Simulation summary

1. CuAuCa4 in I422, (001)-plane biaxial strain: +2%: DFT-HSE06 electronic density of states near the Fermi level (within about 0.2 eV) 0.595 states/eV per atom, strain energy per atom 3.897 meV atom⁻¹, average in-plane stress (σ_xx + σ_yy)/2 (tensile > 0) 0.890 GPa
2. Zr2N2Te in P63/mmc, +2% biaxial strain in the (0001) plane: DFT-HSE06 electronic density of states near the Fermi level (within about 0.2 eV) 0.029 states/eV per atom, strain energy per atom 11.53 meV atom⁻¹, average in-plane stress (σ_xx + σ_yy)/2 (tensile > 0) 5.386 GPa
3. ZrLaC in Pmmn: SG4 electronic density of states near the Fermi level (within about 0.2 eV) 0.848 states/eV per atom
4. Bi2Rh2Sr (010) surface in P2_1/m, thickness t = 9.5 Å: MS0 electronic density of states near the Fermi level (within about 0.2 eV) 0.647 states/eV per atom
5. Zr2Mg3 in R-3m: rVV10 electronic density of states near the Fermi level (within about 0.2 eV) 0.798 states/eV per atom
6. zirconium ditelluride in R-3m: rev-vdW-DF2 electronic density of states near the Fermi level (within about 0.2 eV) 0.327 states/eV per atom, Fermi-surface average of v_F 5.015 10⁵ m/s
7. ZnPt2Sc in I4/mmm, -1.5% uniaxial strain parallel to [100]: optB86b-vdW electronic density of states near the Fermi level (within about 0.2 eV) 0.296 states/eV per atom, Fermi-surface average of v_F 7.274 10⁵ m/s
8. BiBaSeS in R3m, at the lattice parameters of CaBiSeS: DFT (LDA) electronic density of states near the Fermi level (within about 0.2 eV) 0.503 states/eV per atom, Fermi-surface average of v_F 4.661 10⁵ m/s
9. CaRhCu4 in F-43m: DFT-HSE06 electronic density of states near the Fermi level (within about 0.2 eV) 0.281 states/eV per atom
10. HfWSe4 in P2/m: r2SCAN+rVV10 electronic density of states near the Fermi level (within about 0.2 eV) 0.512 states/eV per atom
11. MnP-type platinum silicide, (100)-plane biaxial strain: -1.5%: optB86b-vdW electronic density of states near the Fermi level (within about 0.2 eV) 0.237 states/eV per atom
12. NiYB2 in Amm2, external pressure of 6 GPa: r2SCAN+rVV10+SOC electronic density of states near the Fermi level (within about 0.2 eV) 0.586 states/eV per atom, Fermi-surface average of v_F 2.814 10⁵ m/s
13. RhY2Ge in Amm2, at the lattice parameters of Y2AuGe: r2SCAN-L electronic density of states near the Fermi level (within about 0.2 eV) 0.809 states/eV per atom, Fermi-surface average of v_F 2.876 10⁵ m/s
14. GaY3N in Pm-3m: vdW-DF2 electronic density of states near the Fermi level (within about 0.2 eV) 0.427 states/eV per atom
15. Np2Pt2In in P4/mbm: r2SCAN+SOC (remark: not the ground state) electronic density of states near the Fermi level (within about 0.2 eV) 0.983 states/eV per atom, highest spin magnetic moment among all atomic sites 3.442 μB, maximum on-site orbital magnetic moment (absolute value) 1.516 μB
16. Sc2AsTe in R-3m, +2% uniaxial strain parallel to [11-20]: DFT-HSE06 electronic density of states near the Fermi level (within about 0.2 eV) 0.385 states/eV per atom, Fermi-surface average of v_F 5.614 10⁵ m/s, strain energy per atom 3.306 meV atom⁻¹, uniaxial stress (tension positive) 2.257 GPa